BaSr2SnO (P4/mmm) was studied in DFT-r2SCAN, where its lattice parameter a equals 5.224 angstrom, its c-axis length equals 5.356 angstrom, its ρ equals 5.081 g/cm^3, its average nearest-neighbor distance equals 2.842 angstrom and its average nearest-neighbor distance around Sr (CN = 2) equals 2.612 angstrom.
Ba₂BiFe₄KO₁₀ (#186) was studied in DFT-HSE06, where its calculated VBM–CBM gap equals 3.73 eV.
Within DFT-r2SCAN, Mg₅Si₂Sr (#71) is found to have an avg. Im ε_inter for λ from 800 to 2500 nm of 22.
orthorhombic F₃KMn (#62) was studied in r2SCAN+U shifted to the HSE06 gap, where its photon energy at which the direct absorption coefficient reaches 1 μm⁻¹ equals 6.32 eV, its calculated absorption onset energy minus bandgap equals 1.10 eV, its photon energy at which the direct absorption coefficient reaches 10 μm⁻¹ equals 6.87 eV, its α at 589 nm (direct transitions only) equals 0.00 per μm and its theoretical maximum power conversion efficiency of a 0.5 μm thick solar cell from direct absorption equals 0.0 %.
Within DFT-HSE06, a random solid solution of Ba₄Nb₀.₂₅Ta₁.₇₅O₉ (#176) is found to have a calculated VBM–CBM gap of 5.51 eV.
Within DFT-r2SCAN, Al₃CuPt₂ (#164) is found to have an E_f of -0.81 eV atom⁻¹.
Within DFT-r2SCAN, Mo₁₅W (#65) is found to have an elastic modulus c44 of 169 GPa, an elastic modulus c55 of 109 GPa and an elastic modulus c66 of 111 GPa.
Ca₂LaN₄Ta (#31) was studied in DFT-r2SCAN, where its specific heat capacity at constant volume c_V (T = 298 K) equals 0.346 J/(g K).
Within PET-OMAD-S (machine-learned potential), Al₄As₃GaN₂ (#160) (remark: without LO-TO splitting) is found to have a highest phonon wavenumber at q = 0 (without LO–TO splitting) of 672 1/cm.
Hf₂S₄Se₄TiZr (#12) was studied in optB88-vdW, where its volume per atom equals 23.4 Å³/atom.
Within DFT-r2SCAN, As₂Sc₃ (#62) is found to have an electronic density of states at the Fermi level N(E_F) of 0.64 per eV per atom.
Co₂RuSi₃Ti₃ (#38) was studied in SevenNet-0 (machine-learned potential), where its Debye temperature from elastic constants equals 392.2 K.
Ir₂LaSn₂ (#139) was studied in DFT-r2SCAN, where its D(E_F) with spin-orbit interaction equals 0.68 per eV per atom.
Ga₃K (#119) was studied in DFT-r2SCAN, where its dν/dP of the highest-wavenumber mode equals 11.2 cm-1/GPa, its Grüneisen parameter γ_i of the highest-wavenumber mode equals 1.56, its minimum mode Grüneisen parameter for frequencies at or above 50 cm-1 equals 0.1 and its modulus of volume elasticity equals 39 GPa.
Ca₂LaNi₆Pt₃ (#166) was studied in DFT-r2SCAN, where its Ca local moment equals -0.04 μ_B, its La local moment equals -0.04 μ_B and its Ni local moment equals 0.47 μ_B.
Within DFT-PBEsol, Ni₄Pt (#87) (-4.5% strain applied along the [110] axis) is found to have an average DOS within approximately ±0.2 eV of the Fermi level of 1.478 states/eV per atom, a spin polarization near the Fermi level of -70.61 %, a largest local spin magnetic moment μ_spin of 0.677 μ_B, an energy relative to the unstrained structure of 16.96 meV atom⁻¹ and a stress along the uniaxial loading direction (positive for tension) of -10.20 GPa.